{"formula": "CsRbCoBr₄", "sg": "P2₁/m", "xc": "r2SCAN+U+rVV10 shifted to the HSE06 gap", "long-wavelength index of refraction": 1.72, "electronic dielectric constant": 2.97, "real part of the complex refractive index at 589 nm": 1.75, "long-wavelength birefringence": 0.010, "refractive-index anisotropy at 589 nm": 0.011, "νd": 32}